crystal, space group, functional, remark, result
anti-CdI2-type Ti₂O, P3̄m1, LDA, -, unit cell volume 34.78 Å³; number of atoms in the cell 3
Hf₂NS, P6₃/mmc, PBEsol, -, unit cell volume 112.0 Å³; number of atoms in the cell 8
ZrTi3O8, I-42m, rigid-ion Morse (force field), -, unit cell volume (24 atoms) 270.9 Å³
VMo₂Cr, P4/nmm, r²SCAN, -, unit cell volume (Z = 20) 1158 Å³; volume per atom 14.47 Å³
Ru2RhAl3, P4/mmm, PET-OMat-S (machine-learned potential), -, unit cell volume 81.23 Å³; number of atoms in the cell 6
Na₂In₂Te₃, C2/m, r²SCAN, -, unit cell volume 940.8 Å³; number of atoms in the cell 28; volume per atom 33.60 Å³
Bi₂OS₂, C2/m, r²SCAN+D4, -, unit cell volume (Z = 4) 481.4 Å³; volume per atom 24.07 Å³
CaBiTe2, R-3m, r²SCAN, -, unit cell volume (hexagonal axes) 406.1 Å³; number of formula units Z 3
GaAlN2, Cm, r²SCAN, -, unit cell volume 261.8 Å³; number of formula units Z 6; volume per atom 10.91 Å³
NiHf, P2₁/m, PBEsol, -, unit cell volume (4 atoms) 62.86 Å³
InAlO₃, C2/m, LDA, -, unit cell volume 212.5 Å³; number of formula units Z 4
HfCo2Si, P4/mmm, PBEsol, -, unit cell volume 49.88 Å³; number of formula units Z 1; volume per atom 12.47 Å³
SnSeTe, P6₃mc, vdW-DF-cx, -, unit cell volume (6 atoms) 171.2 Å³; volume per atom 28.54 Å³
Ti₄IrPd₃, P4/mmm, PBE, -, unit cell volume (8 atoms) 126.2 Å³
Zr₃Ta₂Si₃, P6₃/mcm, revTPSS, -, unit cell volume (16 atoms) 280.6 Å³; volume per atom 17.54 Å³
full-Heusler HfNi₂Sn, -, GAM, -, unit cell volume (16 atoms) 247.4 Å³
cubic TiBr₄, -, optB88-vdW, -, unit cell volume (Z = 8) 1374 Å³; volume per atom 34.34 Å³
W3Mo5, P4/mmm, r²SCAN-L, -, unit cell volume 127.3 Å³; number of formula units Z 1; volume per atom 15.92 Å³
SrLa₁₄Mg, P4/mmm, r²SCAN, -, unit cell volume (Z = 1) 589.9 Å³
PdFe₂CoNi, P4mm, PBEsol, -, unit cell volume (10 atoms) 117.7 Å³; volume per atom 11.77 Å³
B2 ScAg, Pm3̄m, revPBE, -, unit cell volume 41.72 Å³; number of formula units Z 1; volume per atom 20.86 Å³
Zr₃GeO₈, P4̄m2, rigid-ion Morse (force field), doubtful, unit cell volume (12 atoms) 127.0 Å³
HfTiGe2Si2, F222, PET-OMat-S (machine-learned potential), -, unit cell volume 388.3 Å³; number of formula units Z 4
InTiPt₆, P4/mmm, r²SCAN+SOC, -, unit cell volume 124.6 Å³; number of atoms in the cell 8
RaSrCaFeS₆, F4̄3m, r²SCAN+rVV10, -, unit cell volume 942.8 Å³; number of atoms in the cell 40
Ta₂Re₂S₇Se, P3m1, HSE06+D3(BJ), doubtful, unit cell volume 213.5 Å³; number of atoms in the cell 12
HfCoNiSi2, Cccm, r²SCAN, -, unit cell volume 263.1 Å³; number of formula units Z 4; volume per atom 13.16 Å³
Mg3FePd12, P4/mmm, r²SCAN, -, unit cell volume 239.7 Å³; number of atoms in the cell 16
CdSiAsCl, P3m1, rev-vdW-DF2, -, unit cell volume 205.3 Å³; number of atoms in the cell 8; volume per atom 25.66 Å³
K₂ZrGe₂O₇, C2/c, LDA, -, unit cell volume 661.0 Å³; number of formula units Z 4
tetragonal ZrOS, P4/nmm, PBE, -, unit cell volume (Z = 2) 83.34 Å³; volume per atom 13.89 Å³
B2 MgY, -, optB88-vdW, -, unit cell volume 55.15 Å³; number of atoms in the cell 2